Calculated properties

With DFT (r2SCAN), we obtain for ZnNaKH4 in P2_1/m, #11 an electric field gradient (EFG) Vzz at potassium nuclei of 1.17 ×10²¹ V/m², a K-site field-gradient asymmetry parameter of 0.82, a K quadrupolar coupling magnitude of 1.71 MHz, a highest ν_NQR(K) of 0.946 MHz, an electric field gradient (EFG) Vzz at sodium nuclei of -0.62 ×10²¹ V/m² and a Na-site field-gradient asymmetry parameter of 0.40.
With DFT (r2SCAN), we obtain for Zr6Ag7F31 in R-3, #148 a rate of change of the band gap with pressure of -5.6 meV/GPa, a computed dE_g/d ln V of 0.50 eV, a computed hydrostatic deformation potential of the lowest direct gap (dE/d ln V) of 0.53 eV and a bulk modulus (K) of 88.1 GPa.
With DFT (r2SCAN), we obtain for Zr2Hf in Cmcm, #63 an electric field gradient (EFG) Vzz at hafnium nuclei of 9.64 ×10²¹ V/m², a Hf-site field-gradient asymmetry parameter of 0.13, a Hf quadrupolar coupling magnitude of 786 MHz and a highest ν_NQR(Hf) of 168 MHz.
With r2SCAN+rVV10 shifted to the HSE06 gap, we obtain for Cs2AuHgCl in P4/nmm a computed offset of the absorption onset above the band gap of 0.99 eV, a direct absorption edge (α = 10 μm⁻¹) of 1.39 eV, a direct absorption coefficient at 589 nm of 19 per μm and a maximum theoretical PV efficiency for a 0.5-micrometer-thick absorber (direct absorption only) of 3.3 %.
With r2SCAN+rVV10, we obtain for C14H28MnN2O12S2 in P-1 a C 2p orbital occupancy per atom of 2.9, an occupied C 2p band centre relative to the VBM of -5.27 eV, an O 2p orbital occupancy per atom of 5.0, an occupied O 2p band centre relative to the VBM of -4.93 eV, a S 3p orbital occupancy per atom of 1.2 and an occupied S 3p band centre relative to the VBM of -7.77 eV.
Calculations on YTeO3F in P2_1/m, #11 with r2SCAN shifted to the HSE06 gap yield a static refractive index n(0) of 1.76, a high-frequency dielectric constant of 3.11, a refractive index at 589 nm of 1.80, a double refraction at long wavelengths of 0.171, a refractive-index anisotropy at 589 nm of 0.187 and a constringence of 34.
Calculations on Mn4Ca3SrO12 in Pmc2_1, #26 with DFT (r2SCAN) yield a compression modulus of 196 GPa.
With MGGAC, we obtain for BaVAsO6 in P312 a hole effective mass (harmonic mean over directions) of 2.046 m_e.
Calculations on Mg2FeRh4Sn in P4/mmm with DFT (r2SCAN) yield a L* of 79, an a* value of -1, a yellowness (b*) of -2 and a chroma C* of 2.
Calculations on La3Ru2Sn3 in C2/m with DFT (PBEsol) yield an E_form of -0.63 eV atom⁻¹.
With r2SCAN with HSE06 band edges, we obtain for Ge vacancy in GeSi7 in P-43m (in the growth that favours it most) an E_form (EF at midgap) of 4.23 eV.
With PET-OMat-S (machine-learned potential), we obtain for SnB2TiS6 in R-3, #148 (under biaxial strain of +0.5% in the (0001) plane) a softest optical mode frequency at q = 0 (negative if unstable) of 38.34 cm-1.
With r2SCAN+rVV10, we obtain for GaIn2F5 in I4mm, #107 a computed single-layer band gap of 2.68 eV and a computed minimum vertical band gap of the free-standing layer of 3.47 eV.
Calculations on PuClF2 in Cmcm, #63 with r2SCAN+U yield an on-site magnetic moment m_Pu of 4.49 Bohr magnetons.
With DFT (r2SCAN), we obtain for Al4Au8Y in I4/mmm, #139 a volume of 17.6 Å³ per atom.
With DFT (r2SCAN), we obtain for Be4Ni2Si in P6_3mc, #186 a number of interstitial electrons per formula unit of 2.12.
With DFT (r2SCAN), we obtain for the Ga 2p core level of Mo2Ga2C in P63/mmc (reference: gallium, in space group 64) a XPS binding energy referenced to EF of 1116.15 eV, a core-level shift of -0.25 eV, a core-level shift excluding final-state screening of -0.38 eV and a final-state relaxation component of ΔBE of 0.13 eV.
With r2SCAN+rVV10, we obtain for NaBr·2H2O in P2_1/c, #14 an electric field gradient (EFG) Vzz at sodium nuclei of -0.66 ×10²¹ V/m², a Na-site field-gradient asymmetry parameter of 0.58, a Na quadrupolar coupling magnitude of 1.67 MHz, a highest ν_NQR(Na) of 0.879 MHz, an electric field gradient (EFG) Vzz at bromine nuclei of 2.91 ×10²¹ V/m² and a Br-site field-gradient asymmetry parameter of 0.36.
With r2SCAN+U, we obtain for CoCdTl2F6 in P2/m, #10 a critical temperature for antiferromagnetic order of 22 K, a mean-field critical temperature of 52 K, a paramagnetic Curie–Weiss temperature of -52 K, a spin wave (SW) bandwidth WSW of 9.0 meV, a highest magnon speed of 5.5 km/s and a lowest magnon propagation speed of 2.0 km/s.
With r2SCAN+rVV10 shifted to the HSE06 gap, we obtain for Sc2BiTl3Se6 in C2/m, #12 a static refractive index n(0) of 3.22, a high-frequency dielectric constant of 10.3, a refractive index at 589 nm of 3.92, a double refraction at long wavelengths of 0.105, a refractive-index anisotropy at 589 nm of 0.191 and a direct absorption edge (α = 1 μm⁻¹) of 2.03 eV.
With DFT (r2SCAN), we obtain for Al2CuRh4Cr in P4/mmm, #123 a shear modulus G of 96.4 GPa, a Young's modulus (Y) of 251 GPa, a Poisson coefficient of 0.30, a mass per unit volume of 9.16 g/cm3, a bulk modulus (K) of 212 GPa and a universal anisotropy index A^U of 0.76.
Calculations on Al3Zn2La2 in C2/m, #12 with DFT (r2SCAN) yield a compression modulus of 62 GPa.
With r2SCAN+DMFT at 600 K with a fixed double counting, we obtain for RuCo2Y2 in C2/c, #15 (double counting: fixed, bands: r2scan, kelvin: 600) a minimum of the magnetic-ion character at the VBM and at the CBM (DMFT, 0 if gapless or if the gap is set by a wide band) of 0.00 %.
With hybrid DFT (HSE06), we obtain for an interstitial Cu atom in a-WO3 (remark: this method missed its lab check; a learned potential made the glass) a 1σ site-to-site variation in the vertical trap level above EV, charge state change +2 to +1 of 0.23 eV and a 1σ site-to-site variation in the vertical trap level above EV, charge state change +1 to +2 of 0.34 eV.